- Cu5Zn (P-62m): DFT (r2SCAN) colour CIELAB (L*) 89, colour CIELAB (a*) 1, colour CIELAB (b*) 7, colour CIELAB (C*) 7
- Cu2Ga2Se3S (C2): DFT (r2SCAN) (remark: without LO-TO splitting) highest zone-center phonon frequency 327 cm-1